Hf2GaGeTe2 (space group P-4m2, tetragonal) was studied in DFT (r2SCAN), where its density equals 9.81 g/cm³, its signed distance to the hull of all other phases (positive above) equals 49 meV per atom, its E_coh per atom equals 4.70 eV per atom and its D(E_F) equals 0.20 per eV per atom.